Within HSE06, a Cu interstitial (Cu<sub>i</sub>) in AgCu<sub>2</sub>PS<sub>4</sub> [Pmn2<sub>1</sub>, No. 31] is found to have a (+/-) level relative to the valence band maximum of 1.79 eV and a (+/-) level's depth below the conduction band minimum of 0.64 eV.

Within PBE0, Hf on In's site next to Mg on In's site in bixbyite In2O3 [Ia-3] is found to have a (+/0) level relative to the valence band maximum of 0.79 eV.

Hf-site Fe (FeHf) in Cu<sub>2</sub>HfSe<sub>3</sub> [C2/m, No. 12] was studied in HSE06, where its (-/2-) level relative to the valence band maximum equals 0.93 eV and its (-/2-) level's depth below the conduction band minimum equals 0.34 eV.

Within r²SCAN with HSE06 band edges, an O interstitial (O<sub>i</sub>) in Bi<sub>10</sub>O<sub>12</sub>(SeO<sub>4</sub>)<sub>3</sub> [C2, No. 5] (remark: further charges may be stable) is found to have a (+/0) level relative to the valence band maximum of 0.95 eV, a (+/0) level's depth below the conduction band minimum of 2.96 eV, a (0/2-) level relative to the valence band maximum of 1.48 eV and a (0/2-) level's depth below the conduction band minimum of 2.43 eV.

A Te interstitial (Te<sub>i</sub>) in CdTe [P6<sub>4</sub>22, No. 181] was studied in HSE06, where its (2+/0) level relative to the valence band maximum equals 0.17 eV and its (2+/0) level's depth below the conduction band minimum equals 0.75 eV.

A missing Cu atom (VCu) in ordered CuIn<sub>0.5</sub>Ga<sub>0.5</sub>S<sub>2</sub> [I-4, No. 82] (Wyck. 2a, frac. coords. 0 0 0) was studied in r²SCAN with HSE06 band edges, where its (0/-) level relative to the valence band maximum equals 0.08 eV and its (0/-) level's depth below the conduction band minimum equals 1.59 eV.

Within DD-RSH-CAM, Ta-site vanadium in Ta<sub>2</sub>O<sub>3</sub>(TeO<sub>3</sub>)<sub>2</sub> [P2<sub>1</sub>/c, No. 14] (Wyckoff position 4e at (0.37, 0.0, 0.6)) (remark: further charges may be stable) is found to have a (3+/0) level relative to the valence band maximum of 1.66 eV, a (3+/0) level's depth below the conduction band minimum of 4.20 eV, a (0/-) level's depth below the conduction band minimum of 4.04 eV, a (-/2-) level relative to the valence band maximum of 3.09 eV and a (-/2-) level's depth below the conduction band minimum of 2.77 eV.

Within r²SCAN with HSE06 band edges, Sb on Se's site in RuSe2 [Pa-3] is found to have a (0/-) level relative to the valence band maximum of 0.04 eV and a (0/-) level's depth below the conduction band minimum of 1.22 eV.

Within HSE06, a sulfur–molybdenum divacancy (VS–VMo) in 2H-MoS<sub>2</sub> [P6<sub>3</sub>/mmc, No. 194] (remark: v_Mo–v_S(-3) may not be converged) is found to have a (2-/3-) level relative to the valence band maximum of 1.38 eV and a (2-/3-) level's depth below the conduction band minimum of 0.05 eV.

O vacancy in RbSn2(PO4)3 [R-3] (site 18f at 0.03 0.83 0.1) was studied in r²SCAN with HSE06 band edges, where its (2+/0) level relative to the valence band maximum equals 2.91 eV, its (2+/0) level's depth below the conduction band minimum equals 2.79 eV, its (0/-) level relative to the valence band maximum equals 5.12 eV, its (0/-) level's depth below the conduction band minimum equals 0.59 eV, its (-/2-) level relative to the valence band maximum equals 5.19 eV and its (-/2-) level's depth below the conduction band minimum equals 0.51 eV.

Within HSE06, Nd on Ca's site in Ca5MgTe6 [C2/m] (site 4g at 0 0.33 0) (remark: 4f levels left out) is found to have a (+/0) level relative to the valence band maximum of 2.20 eV and a (+/0) level's depth below the conduction band minimum of 0.17 eV.

A Ti interstitial (Ti<sub>i</sub>) in ordered Hf<sub>0.5</sub>Ti<sub>0.5</sub>O<sub>2</sub> [P2/c, No. 13] was studied in HSE06, where its (4+/3+) level relative to the valence band maximum equals 3.26 eV, its (4+/3+) level's depth below the conduction band minimum equals 1.57 eV, its (3+/2+) level relative to the valence band maximum equals 3.61 eV, its (3+/2+) level's depth below the conduction band minimum equals 1.22 eV, its (2+/+) level relative to the valence band maximum equals 4.00 eV and its (2+/+) level's depth below the conduction band minimum equals 0.83 eV.

Within r²SCAN with HSE06 band edges, Zr-site Al (AlZr) in ordered Hf<sub>0.875</sub>Zr<sub>0.125</sub>O<sub>2</sub> [P1, No. 1] (remark: further charges may be stable) is found to have a (+/-) level relative to the valence band maximum of 1.09 eV and a (+/-) level's depth below the conduction band minimum of 4.82 eV.

A Ge antisite on the Si site (GeSi) in GeSiS<sub>3</sub> [P2<sub>1</sub>/c, No. 14] was studied in r²SCAN+rVV10 with HSE06 band edges, where its (0/2-) level relative to the valence band maximum equals 1.99 eV and its (0/2-) level's depth below the conduction band minimum equals 0.90 eV.

A Ga interstitial (Ga<sub>i</sub>) in CaGa<sub>2</sub>O<sub>4</sub> [P2<sub>1</sub>/c, No. 14] was studied in DD-RSH-CAM, where its (3+/+) level relative to the valence band maximum equals 4.43 eV and its (3+/+) level's depth below the conduction band minimum equals 2.38 eV.

Within HSE06, a Sc–N defect pair (ScZr–NO) in monoclinic ZrO<sub>2</sub> (remark: the host may rearrange around N_O–Sc_Zr(+3)) is found to have a (3+/2+) level relative to the valence band maximum of 1.58 eV and a (3+/2+) level's depth below the conduction band minimum of 3.62 eV.

Cd on K's site in K2CdO2 [Pbcn] was studied in HSE06 (remark: further charges may be stable), where its (+/-) level relative to the valence band maximum equals 2.65 eV and its (+/-) level's depth below the conduction band minimum equals 0.08 eV.

Within DD-RSH-CAM, Nb-site W (WNb) in Li<sub>7</sub>NbO<sub>6</sub> [R3, No. 146] (remark: The perfect crystal gains by a distortion that a defect or a carrier set off in another calculation, so it is probably unstable at 0 K, and these numbers are for the undistorted form) is found to have a (+/0) level relative to the valence band maximum of 4.58 eV, a (+/0) level's depth below the conduction band minimum of 2.69 eV, a (0/-) level relative to the valence band maximum of 5.58 eV and a (0/-) level's depth below the conduction band minimum of 1.69 eV.

A Cu antisite on the La site (CuLa) in La<sub>3</sub>CuO<sub>2</sub>S<sub>3</sub> [Pnma, No. 62] (4c site (0.37, 0.25, 0.1)) was studied in r²SCAN with HSE06 band edges (remark: further charges may be stable), where its (-/2-) level relative to the valence band maximum equals 0.23 eV and its (-/2-) level's depth below the conduction band minimum equals 1.60 eV.

A missing Au atom (VAu) in Au<sub>3</sub>SbS<sub>3</sub> [R3c, No. 161] was studied in r²SCAN with HSE06 band edges, where its (0/-) level relative to the valence band maximum equals 0.42 eV and its (0/-) level's depth below the conduction band minimum equals 1.59 eV.

La-site Co (CoLa) in La<sub>3</sub>AgSiS<sub>7</sub> [P6<sub>3</sub>, No. 173] was studied in HSE06, where its (2+/+) level relative to the valence band maximum equals 0.21 eV, its (2+/+) level's depth below the conduction band minimum equals 2.58 eV, its (+/-) level relative to the valence band maximum equals 0.26 eV, its (+/-) level's depth below the conduction band minimum equals 2.54 eV, its (-/2-) level relative to the valence band maximum equals 2.28 eV and its (-/2-) level's depth below the conduction band minimum equals 0.52 eV.

Within HSE06, a missing S atom (VS) in MgZn<sub>2</sub>S<sub>3</sub> [Imm2, No. 44] (4d position, fractional coordinates 0, 0.17, 0.26) is found to have a (2+/0) level relative to the valence band maximum of 1.93 eV, a (2+/0) level's depth below the conduction band minimum of 1.76 eV, a (0/-) level relative to the valence band maximum of 3.34 eV, a (0/-) level's depth below the conduction band minimum of 0.35 eV, a (-/2-) level relative to the valence band maximum of 3.56 eV and a (-/2-) level's depth below the conduction band minimum of 0.13 eV.

A N interstitial (N<sub>i</sub>) in gamma-TaON was studied in r²SCAN with HSE06 band edges (remark: further charges may be stable), where its (3+/+) level relative to the valence band maximum equals 1.55 eV, its (3+/+) level's depth below the conduction band minimum equals 1.83 eV, its (+/-) level relative to the valence band maximum equals 1.79 eV and its (+/-) level's depth below the conduction band minimum equals 1.58 eV.

Within r²SCAN+rVV10 with HSE06 band edges, In-site Sn (SnIn) in Ba<sub>3</sub>In<sub>2</sub>P<sub>4</sub> [C2/c, No. 15] is found to have a (-/2-) level relative to the valence band maximum of 1.48 eV and a (-/2-) level's depth below the conduction band minimum of 0.34 eV.

Within r²SCAN+rVV10 with HSE06 band edges, a missing In atom (VIn) in ε-InSe (2h site at (1/3, 2/3, 0.42)) (remark: further charges may be stable) is found to have a (0/-) level relative to the valence band maximum of 0.04 eV and a (0/-) level's depth below the conduction band minimum of 1.11 eV.

O-site F (FO) in B-type Y<sub>2</sub>O<sub>3</sub> (4i position, fractional coordinates 0.03, 0, 0.66) was studied in r²SCAN with HSE06 band edges, where its (+/0) level relative to the valence band maximum equals 5.25 eV, its (+/0) level's depth below the conduction band minimum equals 0.35 eV, its (0/-) level relative to the valence band maximum equals 5.34 eV and its (0/-) level's depth below the conduction band minimum equals 0.26 eV.

Within DD-RSH-CAM, a missing S atom (VS) in ordered ZrSe<sub>1.5</sub>S<sub>0.5</sub> [Pmn2<sub>1</sub>, No. 31] (remark: further charges may be stable) is found to have a (2+/+) level relative to the valence band maximum of 0.96 eV and a (2+/+) level's depth below the conduction band minimum of 0.30 eV.

In on Cd's site in CdAlSbTe [R3m] was studied in r²SCAN+rVV10 with HSE06 band edges (remark: further charges may be stable), where its (+/-) level relative to the valence band maximum equals 1.51 eV and its (+/-) level's depth below the conduction band minimum equals 0.27 eV.

H at an interstitial site (H<sub>i</sub>) in orthorhombic SiS<sub>2</sub> was studied in r²SCAN+rVV10 with HSE06 band edges, where its (+/-) level relative to the valence band maximum equals 2.21 eV and its (+/-) level's depth below the conduction band minimum equals 1.64 eV.

Within r²SCAN with HSE06 band edges, an O interstitial (O<sub>i</sub>) in ordered Ga<sub>1.5</sub>Al<sub>0.5</sub>O<sub>3</sub> [R-3, No. 148] is found to have a (2+/+) level relative to the valence band maximum of 0.74 eV, a (2+/+) level's depth below the conduction band minimum of 4.54 eV, a (+/0) level relative to the valence band maximum of 1.40 eV, a (+/0) level's depth below the conduction band minimum of 3.88 eV, a (0/2-) level relative to the valence band maximum of 3.48 eV and a (0/2-) level's depth below the conduction band minimum of 1.79 eV.

Cl on O's site in C8H8O2 [P21/c] (site 4e at 0.11 0.05 0.87) was studied in HSE06, where its (+/0) level relative to the valence band maximum equals 2.15 eV and its (+/0) level's depth below the conduction band minimum equals 1.54 eV.

Within HSE06, F on Bi's site in BaMgBiF [P4/nmm] (remark: further charges may be stable) is found to have a (2+/+) level relative to the valence band maximum of 0.45 eV, a (2+/+) level's depth below the conduction band minimum of 1.05 eV, a (+/0) level relative to the valence band maximum of 0.72 eV and a (+/0) level's depth below the conduction band minimum of 0.78 eV.